Calculated properties

DFT (LDA) predicts that Sr$_2$PdH$_4$ (space group I4/mmm, #139) has a conventional cell volume (14 atoms) of 192.6 Å³.